Simulation summary

tetragonal rubidium strontium uranium oxide (Rb₂SrU₂O₇) (space group I4/mmm)
functional: r2SCAN+U
distance to the convex hull: 15 meV atom⁻¹
calculated density: 6.54 g/cm^3

orthorhombic U₂O(PO₄)₂ (space group Cmce)
functional: r2SCAN+U
distance to the convex hull: 0.0 meV atom⁻¹
calculated density: 5.51 g/cm^3

GaAsO4 (space group C2221)
functional: r2SCAN
distance to the convex hull: 13 meV atom⁻¹
cohesive energy of the solid: 4.48 eV/atom
calculated density: 3.90 g/cm^3
observed: GaAsO4 (hexagonal, P3121): density = 4.2 g/cm³

monoclinic CrP₂O₆ (space group C2/c)
functional: r2SCAN+U
distance to the convex hull: 79 meV atom⁻¹
calculated density: 3.24 g/cm^3

triclinic C₁₃H₁₈N₄S (space group P1̄)
functional: r2SCAN+rVV10
distance to the convex hull: 190 meV atom⁻¹
cohesive energy of the solid: 4.61 eV/atom
calculated density: 1.34 g/cm^3

monoclinic cesium rubidium potassium iodide (Cs₂RbKI₄) (space group P2/m)
functional: r2SCAN+rVV10
distance to the convex hull: 26 meV atom⁻¹
cohesive energy of the solid: 2.87 eV/atom
calculated density: 3.66 g/cm^3
formation energy E_f calculated with spin–orbit coupling (SOC): -1.712 eV/atom

tetragonal cesium thallium nickel fluoride (Cs₂TlNi₂F₇) (space group I4/mmm)
functional: r2SCAN+U
distance to the convex hull: 18 meV atom⁻¹
calculated density: 6.05 g/cm^3
formation energy E_f calculated with spin–orbit coupling (SOC): -2.472 eV/atom

monoclinic Y₄N₂Te₃ (space group C2/m)
functional: r2SCAN+rVV10
distance to the convex hull: 87 meV atom⁻¹
cohesive energy of the solid: 5.59 eV/atom
calculated density: 5.44 g/cm^3
formation energy E_f calculated with spin–orbit coupling (SOC): -1.752 eV/atom

monoclinic potassium strontium plutonium oxide (K₃SrPu₂O₉) (space group Cm)
functional: r2SCAN
distance to the convex hull: 40 meV atom⁻¹
cohesive energy of the solid: 4.95 eV/atom
calculated density: 5.70 g/cm^3
formation energy E_f calculated with spin–orbit coupling (SOC): -2.594 eV/atom

monoclinic rubidium praseodymium actinium selenide (Rb₃PrAc₂Se₆) (space group C2/m)
functional: r2SCAN+rVV10
remark: 4f levels left out
distance to the convex hull: 4 meV atom⁻¹
calculated density: 5.26 g/cm^3

rhombohedral cesium thorium plutonium oxide (Cs₂ThPu₃O₁₂) (space group R3̄)
functional: r2SCAN+U
distance to the convex hull: 107 meV atom⁻¹
calculated density: 6.60 g/cm^3

monoclinic barium erbium ruthenium oxide (Ba₄ErRu₃O₁₂) (space group Cm)
functional: r2SCAN
remark: 4f levels left out
distance to the convex hull: 5 meV atom⁻¹
calculated density: 6.97 g/cm^3
total magnetic moment without the 4f contribution: 0.00 μB per formula unit

orthorhombic SrSnOSe (space group Pnma)
functional: r2SCAN+rVV10
distance to the convex hull: 116 meV atom⁻¹
cohesive energy of the solid: 4.57 eV/atom
calculated density: 5.21 g/cm^3
formation energy E_f calculated with spin–orbit coupling (SOC): -1.825 eV/atom

cubic manganese tantalum selenide (MnTa₄Se₈) (space group F4̄3m)
functional: r2SCAN
distance to the convex hull: 55 meV atom⁻¹
cohesive energy of the solid: 5.16 eV/atom
calculated density: 8.11 g/cm^3
formation energy E_f calculated with spin–orbit coupling (SOC): -0.907 eV/atom

monoclinic thallium vanadium selenide (TlV₅Se₈) (space group Cm)
functional: r2SCAN
distance to the convex hull: 4 meV atom⁻¹
cohesive energy of the solid: 4.21 eV/atom
calculated density: 6.08 g/cm^3
formation energy E_f calculated with spin–orbit coupling (SOC): -0.936 eV/atom

triclinic Li₄FeP₆O₁₈ (space group P1)
functional: r2SCAN+U
distance to the convex hull: 52 meV atom⁻¹
calculated density: 2.52 g/cm^3